DFT results

According to PBEsol, a (110)-oriented film of V2MoPd (around 11 angstroms thick, outermost palladium swapped out for nickel) has an average nearest-neighbour interatomic distance of 2.485 Å, a height difference Δz between the highest and lowest atoms of 8.519 Å and a substituent–host NN distance in the slab of 2.376 Å.

According to HSE06, Li2CdSiSe4 [I-4] (-2.4% uniaxial strain along [100]) has a V/N of 24.2 Å3/atom.

At the LDA level, Ba2Y2LiAg3 [I4mm] (-1% uniaxial strain along [001]) shows a density of electronic states g(E) within roughly 0.2 eV on either side of the Fermi level of 0.825 states/eV per atom, a strain energy Es of 0.345 meV per atom and a stress along the uniaxial loading direction (positive for tension) of -0.484 GPa.

According to r2SCAN, Bi4B6O15 [C2/c] has an electron effective mass of 1.20 m0.

According to r2SCAN, YAuGa [P-6m2] has an Y 4d orbital occupancy per atom of 2.1, a centroid of the occupied Y 4d PDOS (EF = 0) of -2.68 eV, an Au 5d orbital occupancy per atom of 9.5, a centroid of the occupied Au 5d PDOS (EF = 0) of -5.16 eV, a Ga 4s orbital occupancy per atom of 1.2 and a centroid of the occupied Ga 4s PDOS (EF = 0) of -6.66 eV.

At the HSE06 level, LaYCu2O4 [P-3m1] shows a high-frequency relative permittivity of 4.06, an index of refraction (n) of 2.02, a birefringence magnitude of 0.129, a sub-bandgap reflectance of 0.113 and an αe of 16.1 Å³ per formula unit.

According to r2SCAN+rVV10, C17H12N6O3S2 [C2/c] has an E_hull of 317 meV per atom, a cohesive energy (E_coh) of 5.09 eV atom⁻¹ and a ρ of 1.60 g/cm³.

At the r2SCAN level, ordered Zr0.75Ti0.25Au [P4mm] shows an interband imaginary permittivity ε″ at 3 eV of 15 and an interband imaginary permittivity ε″ at 5 eV of 9.0.

According to r2SCAN+SOC, příbramite (CuSbSe2) (remark: The undoped crystal's own electrons and holes change the coefficient by 10 μV/K or more up to 10¹⁸ per cm³ at 600 K and up to 10²⁰ at 900 K, and the second set's often at heavier doping and lower temperature too. Those values, of which some even have their sign reversed, hang on the gap, and on giving electrons and holes the same relaxation time. r2SCAN usually makes a gap too narrow) has an intrinsic conductivity per unit relaxation time (σ/τ) at T = 600 K of 0.021 ×10¹⁸ per Ω m s and an intrinsic conductivity per unit relaxation time (σ/τ) at T = 900 K of 0.35 ×10¹⁸ per Ω m s.

At the r2SCAN+rVV10 level, amorphous Si44H33N23 at 2.417 g/cm³ (remark: a learned potential made the glass) shows a vibrational specific heat (harmonic, T = 100 K) of 0.252 kJ/(kg K), a vibrational specific heat (harmonic, T = 150 K) of 0.423 kJ/(kg K), a vibrational specific heat (harmonic, T = 200 K) of 0.579 kJ/(kg K), a vibrational specific heat (harmonic, T = 250 K) of 0.715 kJ/(kg K), a vibrational specific heat (harmonic, T = 300 K) of 0.829 kJ/(kg K) and a vibrational specific heat (harmonic, T = 400 K) of 1.00 kJ/(kg K).

According to r2SCAN, Au2SbTe [R3m] has a first-neighbor distance r(Au–Sb) of 2.74 Å, an Au–Au nearest-neighbor distance of 2.80 Å and a first-neighbor distance r(Au–Te) of 2.81 Å.

According to r2SCAN+rVV10, LiLuSe2 [R-3m] has a calculated bandgap energy of 1.98 eV.